First-principles data

PdY<sub>3</sub>Ba (space group Pm-3m, no. 221) by mBEEF => cell volume 178.5 Å³, number of atoms in the cell 5
Ni<sub>4</sub>CoFe<sub>3</sub> (space group P4/mmm, no. 123) by EAM (force field) => cell volume 89.87 Å³, number of atoms in the cell 8